First-principles data

r2SCAN gives Li2CO3 (lithium carbonate) (Cm, monoclinic) a unit-cell volume of 111.8 Å³ and a number of formula units Z of 2.
HSE06 gives Ca4NiO5 (Pmc21, orthorhombic) a volume of the conventional unit cell of 510.0 Å³ and a number of formula units Z of 4.
r2SCAN predicts that Ba2PCl (R-3m, rhombohedral) has a unit-cell volume (hexagonal axes) of 428.9 Å³, a number of atoms in the cell of 12 and a volume per atom of 35.74 Å³.
GFN1-xTB (tight binding) predicts that GeSi2N4 (Fd-3m, cubic) has a unit cell volume of 530.0 Å³ and a number of formula units Z of 8.
MS2 predicts that SiGe (Fmmm) (remark: doubtful) has a unit-cell volume (16 atoms) of 263.5 Å³.
r2SCANh gives KAgC2O5 (P21, monoclinic) a volume of the unit cell (Z = 2) of 235.3 Å³.
PET-OMat-S (machine-learned potential) predicts that FeGeAl (I4mm, tetragonal) has a unit-cell volume of 80.27 Å³ and a number of formula units Z of 2.
r2SCAN+rVV10 gives Sr4Pt (Cmce, orthorhombic) a cell volume (Z = 4) of 902.4 Å³.
PET-OMAD-S (machine-learned potential) predicts that Ir4B (R-3m, rhombohedral) has a cell volume V (hexagonal axes, 30 atoms) of 390.9 Å³ and a volume per atom of 13.03 Å³.
SevenNet-0 (machine-learned potential) gives GaAl (R-3m) a unit cell volume (hexagonal axes) of 104.4 Å³, a number of formula units Z of 3 and a volume per atom of 17.41 Å³.
HSE06 predicts that CaAlNO (Pca21) has a conventional cell volume of 210.9 Å³ and a number of atoms in the cell of 16.
rev-vdW-DF2 gives ordered Sn0.5Ge0.5O2 (Pnc2, orthorhombic) a unit cell volume (12 atoms) of 132.5 Å³ and a volume per atom of 11.04 Å³.